Calculations on Fe0.47Ni0.39Ta0.14 metallic glass with DFT-r2SCAN (remark: a learned potential made the glass) yield a ρ of 10.062 g/cm3, an average CN of 12.49, an average bond length d_avg of 2.598 Å and a formation energy of 0.035 eV/atom. With r²SCAN+rVV10 with HSE06 band edges, we obtain for the orthorhombic CoGe2(111)/orthorhombic ScAlN2(100) [wurtzite (11-20)] interface (remark: this method failed a lab check: a barrier's change between two metals on one substrate) an n-type Schottky barrier height of 1.85 eV and a p-type Schottky barrier height of 2.35 eV. With DFT-r2SCAN, we obtain for rock-salt ThC [Fm-3m] a mass density of 10.51 g/cm3, a signed distance to the hull of all other phases (positive above) of -2 meV atom⁻¹, a cohesion energy of 7.19 eV/atom and an electronic density of states at the Fermi level N(EF) of 0.40 per eV per atom. When ThC (Fm-3m) is measured, the density is 10.67 g/cm³ (NaCl type, X-ray density) and the cohesive energy is 7.35 eV per atom (cubic, atomization energy from thermochemical data at 298 K). With DFT-r2SCAN, we obtain for Ir4Ga3Ge [P4/mmm] (in the unit cell of Co4Ga3Ge) a min. optical phonon freq. at Γ (imag. as negative) of 86.80 cm-1. Calculations on HfCuSi2 [P4/nmm] (-1.2% isotropic strain within the (001) plane) with DFT-PBEsol yield a cell volume per atom of 14.6 Å³ per atom. Calculations on Na2MnP5O15 [P21/m] with r²SCAN+U (remark: without LO-TO splitting) yield a top zone-centre optical mode of 1306 cm-1. Calculations on YCu2As2 [P-3m1] with DFT-r2SCAN yield a NN Cu–As separation of 2.42 Å and a NN Y–As separation of 2.90 Å. With DFT-r2SCAN, we obtain for CeUPu2N4 [P2/m] a NN U–N separation of 2.34 Å, a NN Ce–N separation of 2.48 Å and a NN Pu–N separation of 2.48 Å. Calculations on cristobalite-like GeSe2 [I-42d] with DFT-HSE06 yield a calculated lowest direct bandgap of 2.71 eV. Measurements on GeSe2 (P21/c) find a band gap of 2.5 eV (crystalline). With DFT-PBEsol, we obtain for a (110)-oriented Ti5Te4 surface [I4/m] an E_surf of 0.52 J m⁻². With PBE0-1/3, we obtain for BAl2N3 [Cc] (-2% biaxial strain in the (100) plane) a calculated VBM–CBM gap of 5.57 eV. Calculations on a ZrB12/Si(110) Schottky contact with DFT-r2SCAN yield an interfacial energy of 1.38 J m⁻².